First-principles data

formula, symmetry, method, result
LiN, "Immm, no. 71", DFT-PBEsol, ratio of the resistivity along the least conductive direction to that along the most conductive 5.51; intrinsic (phonon-limited) resistivity along the easy transport direction at 300 K 10.05 μΩ·cm; line resistivity at 8 nm linewidth and 300 K (square cross-section) 15.0 μΩ·cm; electron momentum relaxation time at 300 K (Drude model) 15.6 fs; Drude plasma frequency ωp from PBEsol 3.81 eV; electron-phonon resistivity at 77 K in the Ziman approximation 1.43 μΩ·cm
Th4PdZn, "I422, no. 97", DFT-PBEsol, ratio of the resistivity along the least conductive direction to that along the most conductive 1.51; intrinsic (phonon-limited) resistivity along the easy transport direction at 300 K 54.07 μΩ·cm; line resistivity at 8 nm linewidth and 300 K (square cross-section) 64.1 μΩ·cm; electron momentum relaxation time at 300 K (Drude model) 5.3 fs; Drude plasma frequency ωp from PBEsol 3.64 eV; electron-phonon resistivity at 77 K in the Ziman approximation 15.50 μΩ·cm
MgPtBi, "F-43m, no. 216", DFT-PBEsol, ratio of the resistivity along the least conductive direction to that along the most conductive 1.00; intrinsic (phonon-limited) resistivity along the easy transport direction at 300 K 11.50 μΩ·cm; line resistivity at 8 nm linewidth and 300 K (square cross-section) 24.3 μΩ·cm; electron momentum relaxation time at 300 K (Drude model) 12.9 fs; Drude plasma frequency ωp from PBEsol 5.74 eV; electron-phonon resistivity at 77 K in the Ziman approximation 2.25 μΩ·cm
MgAg2, Cmcm, DFT-PBEsol, ratio of the resistivity along the least conductive direction to that along the most conductive 1.19; intrinsic (phonon-limited) resistivity along the easy transport direction at 300 K 3.58 μΩ·cm; line resistivity at 8 nm linewidth and 300 K (square cross-section) 15.5 μΩ·cm
ordered Hf0.5Zr0.5C, "P4/mmm, no. 123", DFT-PBEsol, ratio of the resistivity along the least conductive direction to that along the most conductive 1.02; intrinsic (phonon-limited) resistivity along the easy transport direction at 300 K 15.37 μΩ·cm; line resistivity at 8 nm linewidth and 300 K (square cross-section) 42.3 μΩ·cm
ZrCuSiAs, "P4/nmm, no. 129", DFT-PBEsol, ratio of the resistivity along the least conductive direction to that along the most conductive 2.84; intrinsic (phonon-limited) resistivity along the easy transport direction at 300 K 14.08 μΩ·cm; line resistivity at 8 nm linewidth and 300 K (square cross-section) 49.8 μΩ·cm
V4AuAlC2, "P-6m2, no. 187", DFT-PBEsol, ratio of the resistivity along the least conductive direction to that along the most conductive 3.12; intrinsic (phonon-limited) resistivity along the easy transport direction at 300 K 15.29 μΩ·cm; line resistivity at 8 nm linewidth and 300 K (square cross-section) 26.3 μΩ·cm